Computed values

r²SCAN+rVV10 gives DyY3S6 [P2_1/m] a unit cell volume of 427.0 Å³ and a number of formula units Z of 2.

MACE-MPA-0 (machine-learned potential) predicts that CoAg [R-3m] has a unit cell volume (hexagonal axes, 6 atoms) of 87.85 Å³.

r2SCAN gives Cs2MgI3Br [Immm] a unit cell volume of 611.2 Å³ and a number of formula units Z of 2.

HSE06 predicts that K3ZnF6 [P-1] has a unit cell volume of 167.8 Å³, a number of atoms in the cell of 10 and a volume per atom of 16.78 Å³.

r²SCAN+SOC predicts that BaCu3In [I4mm] has a unit cell volume (Z = 2) of 214.0 Å³ and a volume per atom of 21.40 Å³.

TM gives HfZrN [P3m1] a unit cell volume of 47.31 Å³, a number of formula units Z of 1 and a volume per atom of 15.77 Å³.

GAM gives SnSi5 [R32] a unit cell volume (hexagonal axes) of 794.0 Å³ and a number of atoms in the cell of 36.

PBEsol predicts that InScO3 [P3m1] has a unit cell volume of 58.56 Å³ and a number of atoms in the cell of 5.

PBEsol predicts that Nb6AgHg3 [Amm2] has a unit cell volume (Z = 2) of 365.0 Å³.

PBEsol predicts that half-Heusler TiPtSn has a unit cell volume (Z = 4) of 233.1 Å³.

PET-OMAD-S (machine-learned potential) gives Sb2Ga2PAs3 [Pmm2] a unit cell volume of 210.1 Å³ and a number of atoms in the cell of 8.

PW91 predicts that ZrMoN2 [R-3m] has a unit cell volume (hexagonal axes) of 133.6 Å³ and a number of atoms in the cell of 12.

GFN1-xTB (tight binding) gives SnGe [R-3m] a unit cell volume (hexagonal axes, 12 atoms) of 340.7 Å³.

HSE06+D3(BJ) gives Ti3Se2S4 [C2/m] a unit cell volume of 337.7 Å³, a number of atoms in the cell of 18 and a volume per atom of 18.76 Å³.

HSE06 predicts that Bi4Au2O9 [P-421c] has a unit cell volume of 471.9 Å³ and a number of atoms in the cell of 30.

LAK gives TlAg3Se2 [C2/m] a unit cell volume (24 atoms) of 633.6 Å³ and a volume per atom of 26.40 Å³.

MACE-MPA-0 (machine-learned potential) gives indium(I) fluoride [Pm-3m] a unit cell volume of 39.45 Å³ and a number of formula units Z of 1.

rev-vdW-DF2 gives Y3Ag2Al [P4/mmm] a unit cell volume of 141.5 Å³ and a number of atoms in the cell of 6.

PBEsol predicts that ZrPb2 [Cmcm] has a unit cell volume (Z = 4) of 295.6 Å³.

r²SCAN+rVV10 predicts that ε-Ag2V4O11 [C2/m] has a unit cell volume (Z = 2) of 397.5 Å³.

HSE06+D3(BJ) predicts that C4H12Br2CuN20 [P4nc] has a unit cell volume of 837.3 Å³ and a number of atoms in the cell of 78.

r2SCAN gives Hf2Sn4Nb2O13 [P1] a unit cell volume of 311.0 Å³, a number of atoms in the cell of 21 and a volume per atom of 14.81 Å³.

r²SCAN+rVV10 predicts that Lu2BiThO4 [P4/mmm] has a unit cell volume (8 atoms) of 138.6 Å³ and a volume per atom of 17.33 Å³.

MACE-MPA-0 (machine-learned potential) predicts that RuW3Ni2Cu2Al8 [Fmmm] has a unit cell volume of 879.1 Å³, a number of atoms in the cell of 64 and a volume per atom of 13.74 Å³.

r²SCAN+rVV10 gives Ag8Se [I4/mmm] a unit cell volume (18 atoms) of 313.9 Å³.

HSE06 gives ScInBiO2 [I4mm] a unit cell volume of 183.2 Å³ and a number of atoms in the cell of 10.

SevenNet-0 (machine-learned potential) predicts that IrVO3 [R3c] (remark: not the ground state) has a unit cell volume (hexagonal axes) of 323.1 Å³ and a number of formula units Z of 6.

r2SCAN predicts that Ga2AlSe3 [P-3c1] has a unit cell volume (Z = 4) of 621.1 Å³ and a volume per atom of 25.88 Å³.

MACE-MPA-0 (machine-learned potential) gives Ba2Sr2CuPdO4Se2 [I-4m2] a unit cell volume (Z = 2) of 480.9 Å³ and a volume per atom of 20.04 Å³.

PBE predicts that LiNbS3 [R-3c] has a unit cell volume (hexagonal axes, 30 atoms) of 597.8 Å³.

PBEsol predicts that InB4N5 [Imm2] has a unit cell volume (20 atoms) of 146.1 Å³.

PBEsol predicts that zinc-blende SiGe has a unit cell volume (8 atoms) of 171.6 Å³.